HSEsol predicts that CsTlSn₂Se₆ in P1, no. 1 has a volume of 32.2 Å³/atom.
PBE gives Al₄As₃P in Pm, no. 6 a volume of 23.7 Å³/atom.